First-principles data

When LuNi4Au (F-43m) is calculated with r²SCAN, the CIELAB lightness L* is 84, the redness (a*) is -1, the CIELAB b* is 6 and the metric chroma C*ab is 6. When Ba4Pt2Ga3 (C2/m) is calculated with r²SCAN, the intraband plasma frequency is 2.67 eV, the root-mean-square Fermi velocity is 3.96 ×10⁵ m/s, the ρλ is 29.6 ×10⁻¹⁶ Ω m², the minimum unscreened plasma frequency is 1.87 eV, the maximum plasma energy ħω_p is 3.72 eV and the resistivity × MFP along the best axis is 17.3 ×10⁻¹⁶ Ω m². When Mg2YPd3 (P4/mmm, tetragonal) is calculated with HSE06, the DOS within ~0.2 eV of EF is 0.356 states/eV per atom, the G_Hill is 24.94 GPa, the E_VRH is 68.56 GPa, the elastic stiffness c11 is 107.0 GPa, the elastic stiffness c12 is 76.10 GPa and the elastic stiffness c13 is 87.20 GPa. When Zr6Rh5Zn (Immm) is calculated with r²SCAN, the average QTAIM atomic volume of Zr is 14.0 Å3, the average QTAIM atomic volume of Rh is 22.9 Å3 and the average QTAIM atomic volume of Zn is 16.6 Å3. We ran HSE03 on Pd3AuIn5Sn3 (Cm, monoclinic) and found that its DOS within ~0.4 eV of EF is 0.313 states/eV per atom. We ran r2SCAN+U on nickel pyrovanadate (C2/m, monoclinic) and found that its Néel point is 7.0 K, its mean-field critical temperature is 13 K, its Weiss temperature θW is 2.5 K, its magnon bandwidth is 5.6 meV, its fastest spin-wave speed is 1.0 km/s and its minimum magnon velocity v_min is 0.46 km/s. We ran PBEsol on Au8CuAgIn2 (Pmmm) (1 + 1 superlattice) and found that its formation enthalpy is -0.07 eV/atom. When GaAlP2 (R-3m) is calculated with PBEsol, the lowest zone-center optical phonon frequency (negative if imaginary) is 57.26 cm^-1.